AlCuNi (#63) was studied in r2SCAN, where its bulk modulus equals 170 GPa. Within r2SCAN with HSE06 band edges, Si vacancy in SrSiN2 (P21/c) (in the growth that favours it most) is found to have a formation energy with Fermi level at valence band top (charge +2) of 2.53 eV, a formation energy with Fermi level at valence band top (charge +1) of 3.97 eV, a formation energy with Fermi level at valence band top (charge -1) of 7.43 eV, a formation energy with Fermi level at valence band top (charge -2) of 9.59 eV, a formation energy with Fermi level at valence band top (charge -3) of 11.24 eV and a formation energy with Fermi level at valence band top (charge -4) of 13.46 eV. NbW2Mo8 (C2/m) was studied in HSE06, where its theoretical band gap equals 0.00 eV. Within r2SCAN, Sc4InGaC2 (P-6m2) is found to have a unscreened plasma energy of free electrons of 4.04 eV, a least unscreened plasma energy over polarisations of 0.43 eV, a lowest plasmon of 12.65 eV, a plasmonic quality −ε1/ε2 at 633 nm of 0.04, a sunlight absorbed by an opaque piece of 47 % and a daylight through a 10 nm film of 37 %. Within r2SCAN shifted to the HSE06 gap, WO3 (P212121) is found to have a refractive index at long wavelengths of 2.28, an electronic permittivity of 5.22, a refractive index at 589 nm of 2.39, a birefringence at long wavelengths of 0.147, a birefringence at 589 nm of 0.187 and a Abbe number of 16. In the lab, WO3 (P21/c) shows a refractive index of 2.5 (single crystal, 298 K, mean of principal indices, modified Chaulnes method), an electronic permittivity of 5 (300 K) and a size of the birefringence of 0.42 (single crystal, 298 K, maximum birefringence, modified Chaulnes method). In$_{8}$PdCa$_{2}$ (#123) was studied in r2SCAN, where its resistivity times mean free path along worst axis equals 18.1 ×10⁻¹⁶ Ω m². Within PBEsol, TaRhNi2 (P4/mmm) is found to have an elastic Debye temperature of 444.4 K. Within r2SCAN and r2SCAN+rVV10, AgDyTe$_{2}$ (#113) (remark: signs depend on the cell's orientation) is found to have a Pockels coefficient (r41) of 1.17 pm/V and a Pockels coefficient (r63) of 0.31 pm/V. MnTeS$_{2}$ (#166) (+2% biaxial strain in the (0001) plane, other dimensions held) was studied in r2SCAN, where its density of states within about 0.2 eV of the Fermi level equals 0.563 states/eV per atom, its mean Fermi velocity equals 4.721 10⁵ m/s, its spin polarisation near the Fermi level equals 47.87 % and its largest spin moment on one atom equals 4.083 μB. Within evGW0@r2SCAN, CdBeGeO$_{4}$ (#82) is found to have a theoretical smallest direct gap of 5.181 eV. Sr$_{3}$N (#193) was studied in r2SCAN+rVV10, where its bulk modulus equals 20 GPa. Within HSE06, an As vacancy defect (VAs) in SrBa$_{2}$As$_{4}$ (#43) (site 16b at 0.09 0.33 1.0) (remark: further charges may be stable) is found to have a transition level above valence band (+1/0) of 1.16 eV and a transition level below conduction band (+1/0) of 0.02 eV.